DFT results

| Compound | Space group | Case | Theory | Result |
|---|---|---|---|---|
| hexagonal Rh1 Sn1 Tb1 (11-21) | P-62m, #189 | - | RPBE | H adsorption energy (RPBE) -0.359 eV; ΔE_CO* (RPBE) -1.49 eV; RPBE-calculated ΔE_ads(H) − ΔE_ads(CO) 1.13 eV |
| hexagonal Cu1 Ge1 Li2 (0001) | P63/mmc, #194 | slab: large | RPBE | H adsorption energy (RPBE) 0.01 eV; ΔE_CO* (RPBE) -0.29 eV; RPBE-calculated ΔE_ads(H) − ΔE_ads(CO) 0.31 eV |
| orthorhombic Gd2 Ni2 Sn1 (112) | Immm, #71 | - | RPBE | H adsorption energy (RPBE) -0.60 eV; ΔE_CO* (RPBE) -1.49 eV; RPBE-calculated ΔE_ads(H) − ΔE_ads(CO) 0.89 eV |
| trigonal Al8 K1 Mg3 (0001) | P3m1, #156 | - | RPBE | H adsorption energy (RPBE) -0.02 eV |
| trigonal Al1 Ga2 Hf1 (0001) | P-3m1, #164 | slab: large | RPBE | H adsorption energy (RPBE) 0.22 eV; ΔE_CO* (RPBE) -1.09 eV; RPBE-calculated ΔE_ads(H) − ΔE_ads(CO) 1.30 eV |